Crystal, Symmetry, Case, Functional, Lattice thermal conductivity [W/(m K)], Isotopically pure lattice thermal conductivity [W/(m K)], Lattice thermal conductivity in 100 nm grains [W/(m K)], Lattice thermal diffusivity [mm²/s], Isochoric heat capacity [MJ/(m³ K)], Heat capacity weighted anharmonic linewidth percent of frequency
monoclinic LiCaAlN2, P21/c, calculated at 300 K, r2SCAN, 9.9, 10, 6.2, 3.8, 2.59, 1.3